HSE06 predicts that the (010) surface of α-PbO2-type TiO₂ (top layer 2 O, then Ti, from the bulk band edges) has a surface IP of 8.2 eV. When TiO2 (anatase, I41/amd) is measured, the surface ionisation energy is 7.3 eV (valence band maximum relative to vacuum).

SG4 predicts that the (11-20) surface of FrICl2 [R-3m] (9.5 Å film) has a surface IP of 5.7 eV.

HSE06 gives the (10-1) surface of InSb3S6 [P21/m] (ending in S over Sb (out of SbS) and S, from the bulk band edges) a surface IP of 5.9 eV.

r2SCAN gives the (101) surface of La₂O₂Te [I4/mmm] (top layer half a plane of Te, then O, from the bulk band edges) a surface IP of 5.1 eV.

HSE06 predicts that the (010) surface of ordered Ga₀.₇₅Al₀.₂₅N [Pm] (top layer GaAlN₂, then Ga₂N₂, from the bulk band edges) has a surface IP of 6.4 eV.

r2SCAN gives the (211) surface of Cu₂MgO₄ [I4₁/a] (top layer Cu, then O, from the bulk band edges) a surface IP of 6.8 eV.

HSE06 predicts that the (0001) surface of Ba2InAlO5 [P63/mmc] (ending in half a plane of BaO over Al, from the bulk band edges) has a surface IP of 5.0 eV.

r2SCAN gives the (0001) surface of palmierite-type Sr₃V₂O₈ (top layer Sr, then 3 O, from the bulk band edges) a surface IP of 4.7 eV.